Computed values

Ba3O2F in Immm by DFT (r2SCAN) → permittivity at 633 nm (ε1) -0.74, permittivity at 633 nm (ε2) 0.31
LaSnOTe2 in P4/nmm by r²SCAN+rVV10 → permittivity at 633 nm (ε1) 9.6, permittivity at 633 nm (ε2) 5.3
Ir2AgGa2 in P4/mbm by DFT (r2SCAN) → permittivity at 633 nm (ε1) -4.7, permittivity at 633 nm (ε2) 14
La3TaPd12 in P4/mmm by DFT (r2SCAN) → permittivity at 633 nm (ε1) 16, permittivity at 633 nm (ε2) 24
LaAg3In2 in Cmmm by DFT (r2SCAN) → permittivity at 633 nm (ε1) -8.0, permittivity at 633 nm (ε2) 17
In2Ga9Al in P4/mmm by DFT (r2SCAN) → permittivity at 633 nm (ε1) -51, permittivity at 633 nm (ε2) 26
Mg3RuPd2Ga3 in P-62m by DFT (r2SCAN) → permittivity at 633 nm (ε1) -7.6, permittivity at 633 nm (ε2) 15
CoNi4Ga5 in P4/mmm by DFT (r2SCAN) → permittivity at 633 nm (ε1) 0.51, permittivity at 633 nm (ε2) 9.9
TbNi4P2 in P42/mnm by DFT (r2SCAN) → permittivity at 633 nm (ε1) -2.9, permittivity at 633 nm (ε2) 14
YScAl in P-62m by DFT (r2SCAN) → permittivity at 633 nm (ε1) -5.4, permittivity at 633 nm (ε2) 15
Ba2PdPt2 in C2/c by DFT (r2SCAN) → permittivity at 633 nm (ε1) 4.5, permittivity at 633 nm (ε2) 15
YPtSn in P-62m by DFT (r2SCAN) → permittivity at 633 nm (ε1) 2.3, permittivity at 633 nm (ε2) 21
La6IrP2Se3 in C2/m by r²SCAN+rVV10 → permittivity at 633 nm (ε1) 7.3, permittivity at 633 nm (ε2) 1.9
LaPd5Ge2 in Immm by DFT (r2SCAN) → permittivity at 633 nm (ε1) -4.8, permittivity at 633 nm (ε2) 19
WRhIr4 in Cmmm by DFT (r2SCAN) → permittivity at 633 nm (ε1) -8.6, permittivity at 633 nm (ε2) 49
SrNiSn3 in Cmmm by DFT (r2SCAN) → permittivity at 633 nm (ε1) 4.1, permittivity at 633 nm (ε2) 19
Hf3Pd2Ga4 in C2/m by DFT (r2SCAN) → permittivity at 633 nm (ε1) 1.7, permittivity at 633 nm (ε2) 17
Mg6Ga5Bi in Cmmm by DFT (r2SCAN) → permittivity at 633 nm (ε1) -15, permittivity at 633 nm (ε2) 19
Mg3NiPd2In3 in P-62m by DFT (r2SCAN) → permittivity at 633 nm (ε1) -13, permittivity at 633 nm (ε2) 15
EuAmZrTiO6 in F-43m by r²SCAN+U → permittivity at 633 nm (ε1) 4.3, permittivity at 633 nm (ε2) 0.38
Mn2FeRh3 in P4/mmm by DFT (r2SCAN) → permittivity at 633 nm (ε1) 3.7, permittivity at 633 nm (ε2) 26
Y5PtAu2 in Pbam by DFT (r2SCAN) → permittivity at 633 nm (ε1) -3.4, permittivity at 633 nm (ε2) 15
La2Pt4Zn3Sn in P-4m2 by DFT (r2SCAN) → permittivity at 633 nm (ε1) -4.0, permittivity at 633 nm (ε2) 14
Ca2CuZn4Si3 in P-4m2 by DFT (r2SCAN) → permittivity at 633 nm (ε1) 8.6, permittivity at 633 nm (ε2) 14